When a (110)-oriented tetragonal intermetallic La$_{5}$Ag$_{4}$Al surface (#123) (film thickness 10.6 Å) is calculated with r2SCAN+SOC, the density of states within about 0.2 eV of the Fermi level is 0.941 states/eV per atom. We ran GGA-PBEsol on monoclinic intermetallic Au$_{4}$AgAl (#12) and found that its density of states within about 0.2 eV of the Fermi level is 0.309 states/eV per atom.